{"compound": "calcium titanium nitride (CaTiN2)", "space_group": "Pmmn, no. 59", "system": "300 K", "method": "r²SCAN", "phonon thermal conductivity [W m⁻¹ K⁻¹]": 7.7, "k_L (no isotope scattering) [W m⁻¹ K⁻¹]": 7.7, "κ_ph with boundary scattering for 100 nm grains [W m⁻¹ K⁻¹]": 6.1, "thermal diffusivity α (lattice only) [mm²/s]": 3.3, "isochoric volumetric heat capacity [MJ/(m³ K)]": 2.35, "heat-capacity-weighted phonon–phonon linewidth in per cent of frequency": 2.7}
{"compound": "Ca-In-Sn compound CaIn6Sn", "space_group": "P4/mmm, no. 123", "method": "r²SCAN", "shear modulus μ [GPa]": 9.0, "modulus of elasticity in tension [GPa]": 25.1, "Poisson coefficient": 0.40, "calculated density [g/cm^3]": 6.64, "bulk modulus [GPa]": 40.5, "universal anisotropy": 2.5}
{"compound": "iridium aluminum germanide (Ir2Al8Ge)", "space_group": "C2/m, no. 12", "method": "r²SCAN", "Ir 5d projected DOS at the Fermi level (states/eV per Ir atom)": 0.19, "Al 3p projected DOS at the Fermi level (states/eV per Al atom)": 0.18, "Ge 4s projected DOS at the Fermi level (states/eV per Ge atom)": 0.067, "Ge 4p projected DOS at the Fermi level (states/eV per Ge atom)": 0.28}
{"compound": "molybdenum iron boride (Mo3FeB3)", "space_group": "Cmcm, no. 63", "method": "r²SCAN", "net magnetic moment μ [μ_B/atom]": 0.2}
{"compound": "Ta2Nb2W4B3C", "space_group": "Cm", "method": "r²SCAN", "calculated E_g [eV]": 0.0}
{"compound": "yttrium cobalt silicide (YCo3Si2)", "space_group": "Imma, no. 74", "method": "r²SCAN", "spectral width of the hyperbolic regime [eV]": 0.00, "interband ε_2 averaged over 800–2500 nm": 35}
{"compound": "C12H16FeN6O2S2", "space_group": "P-1", "method": "r²SCAN+rVV10", "E_above_hull [meV atom⁻¹]": 209, "cohesive energy (E_coh) [eV atom⁻¹]": 4.67, "calculated density [g/cm^3]": 1.70}
{"compound": "AgIO4", "space_group": "I41/a, no. 88", "method": "HSE06 with spin–orbit coupling", "Seebeck coefficient S_a of the undoped material at 900 K [μV K⁻¹]": -805, "undoped c-axis Seebeck coefficient at 900 K [μV K⁻¹]": -878}
{"compound": "R-3m NaTlO2(10-14) on P42/mnm TiO2(100)", "method": "r²SCAN+rVV10", "work of interfacial separation [J m⁻²]": 0.638, "closest atomic contact across the interface [Å]": 1.78, "interface dipole Δ [eV]": -1.76}
{"compound": "Rh2Mo3O12", "space_group": "Pbcn", "method": "r²SCAN", "average volume per atom [A^3/atom]": 16}
{"compound": "MgF2", "space_group": "Pa-3", "system": "electrons", "method": "r²SCAN with spin–orbit coupling", "maximum PF/τ at 300 K [×10¹⁰ W/(m K² s)]": 3.0, "maximum PF/τ at 600 K [×10¹⁰ W/(m K² s)]": 8.4, "maximum PF/τ at 900 K [×10¹⁰ W/(m K² s)]": 15}
{"compound": "Zr-Zn compound Zr2Zn", "space_group": "I4/mmm, no. 139", "system": "(001) surface, Zr-terminated, with Zn beneath", "method": "r²SCAN", "electron work function [eV]": 4.0}
{"compound": "Tl2CO3", "space_group": "C2/m", "method": "r²SCAN+rVV10", "conduction-band effective mass 4° off the bc-plane normal [m0]": 1.2, "electron effective mass perpendicular to that direction [m0]": 0.47}
{"compound": "amorphous Si2N2O", "system": "Bi on Si's site, mean over sites", "method": "HSE06", "remark": "this method failed its lab check in oxides; a learned potential made the glass", "(-1/+1) thermodynamic transition level above the valence band edge [eV]": 1.17, "(-1/+1) thermodynamic transition level below the conduction band edge [eV]": 3.51}
{"compound": "Er5(BO3)2F9", "space_group": "C2/c, no. 15", "method": "r²SCAN", "c-axis hole effective mass [m0]": 2.4, "effective mass of holes in the b direction [m0]": 24}
{"compound": "CaCo2In5", "space_group": "Immm", "method": "r²SCAN", "T_CW [K]": -90}
{"compound": "V5Ge2As", "space_group": "I4/mcm, no. 140", "method": "r²SCAN", "arsenic 4s occupation number per atom": 1.5, "normalized first moment of the occupied As 4s projected density of states about E_F [eV]": -12.76, "arsenic 4p occupation number per atom": 3.8, "normalized first moment of the occupied As 4p projected density of states about E_F [eV]": -5.01}
{"compound": "P213 CoSi (100) with an I41md NbAs (001) overlayer", "method": "r²SCAN+rVV10", "closest atomic contact across the interface [Å]": 2.29}
{"compound": "PtSi2", "space_group": "Pnnm", "method": "r²SCAN", "hyperbolic bandwidth [eV]": 0.00, "CIELAB chroma": 7, "lightness in CIE L*a*b* colour space": 69, "CIE a*": 0.00, "color coordinate b*": -7, "lowest plasma energy ħω_p over all polarisations [eV]": 3.37}
{"compound": "cadmium sulfide (CdS)", "space_group": "P3221, no. 154", "method": "HSE06", "calculated E_g [eV]": 1.7, "experimental value": "CdS (phase not stated): band gap 2.4 eV (bulk crystal)"}
{"compound": "chalcopyrite AgAlS2", "space_group": "I-42d, no. 122", "system": "Al-on-S antisite", "method": "HSE06", "remark": "further charges may be stable", "(+1/+3) thermodynamic transition level above the valence band edge [eV]": 0.89, "(+1/+3) thermodynamic transition level below the conduction band edge [eV]": 2.27, "(0/+1) thermodynamic transition level above the valence band edge [eV]": 1.76, "donor ionization energy (0/+1) [eV]": 1.40, "acceptor ionization energy (-1/0) [eV]": 2.16, "(-1/0) thermodynamic transition level below the conduction band edge [eV]": 0.99}
{"compound": "Y-Ir-Al compound Y2Ir2Al3", "space_group": "C2/m, no. 12", "method": "r²SCAN", "shear modulus μ [GPa]": 55.2, "modulus of elasticity in tension [GPa]": 143, "Poisson coefficient": 0.30, "calculated density [g/cm^3]": 7.98, "bulk modulus [GPa]": 113, "universal anisotropy": 1.0}
{"compound": "Pt-Tl compound PtTl2", "space_group": "I4/mcm, no. 140", "method": "r²SCAN", "free-carrier plasma frequency [eV]": 4.91, "rms band velocity at the Fermi level [×10⁵ m/s]": 7.49, "figure of merit ρ_0λ [×10⁻¹⁶ Ω m²]": 16.8, "minimum plasma frequency [eV]": 4.24, "max. plasma freq. [eV]": 5.22, "resistivity–mean free path product along the best axis [×10⁻¹⁶ Ω m²]": 15.1}
{"compound": "VBr2·2H2O", "space_group": "C2/m, no. 12", "method": "r²SCAN+U+rVV10", "E_above_hull [meV atom⁻¹]": 0.0, "calculated density [g/cm^3]": 3.27}